Calculated properties

At the r2SCAN level, Ga$_{3}$In$_{5}$Mg$_{3}$ (P$\bar{6}$2m, No. 189) shows a width of hyperbolic range of 0.00 eV and a mean interband ε2 from 800 to 2500 nm of 74.
At the r2SCAN level, Al$_{3}$GaRh$_{2}$Sc$_{2}$ (Cm, No. 8) shows a width of hyperbolic range of 0.00 eV and a mean interband ε2 from 800 to 2500 nm of 34.
According to r²SCAN+rVV10, SnAlS$_{2}$ (P3m1, No. 156) has a width of hyperbolic range of 0.36 eV and a mean interband ε2 from 800 to 2500 nm of 8.8.
At the r2SCAN level, MgRh6Zn5 (Immm) shows a width of hyperbolic range of 0.00 eV and a mean interband ε2 from 800 to 2500 nm of 17.
According to r2SCAN, Ni$_{8}$SbP$_{2}$ (C2/m, No. 12) has a width of hyperbolic range of 0.00 eV and a mean interband ε2 from 800 to 2500 nm of 36.
At the r2SCAN level, BiPt$_{5}$Mn (P4/mmm, No. 123) shows a width of hyperbolic range of 0.00 eV and a mean interband ε2 from 800 to 2500 nm of 52.
According to r2SCAN, NiTa$_{5}$ (C2/m, No. 12) has a width of hyperbolic range of 0.00 eV and a mean interband ε2 from 800 to 2500 nm of 56.
At the r²SCAN+rVV10 level, PaTh$_{3}$Se$_{4}$ (I4/mmm, No. 139) shows a width of hyperbolic range of 0.00 eV and a mean interband ε2 from 800 to 2500 nm of 46.
At the r²SCAN+rVV10 level, Ag$_{5}$PTe$_{2}$Se$_{4}$ (Amm2, No. 38) shows a width of hyperbolic range of 0.52 eV and a mean interband ε2 from 800 to 2500 nm of 2.9.
At the r2SCAN level, BiGa$_{2}$Y$_{5}$ (I4/mcm, No. 140) shows a width of hyperbolic range of 0.00 eV and a mean interband ε2 from 800 to 2500 nm of 24.
According to r2SCAN, Rh$_{5}$Mg$_{2}$GeSi$_{2}$ (P4/mbm, No. 127) has a width of hyperbolic range of 0.00 eV and a mean interband ε2 from 800 to 2500 nm of 33.
According to r2SCAN, RhRu$_{5}$ (Cm, No. 8) has a width of hyperbolic range of 0.00 eV and a mean interband ε2 from 800 to 2500 nm of 56.